According to r²SCAN+rVV10, Ba2ScAu3Sb4 (P-4m2, no. 115) has a magnetic moment of 0.00 μB per atom.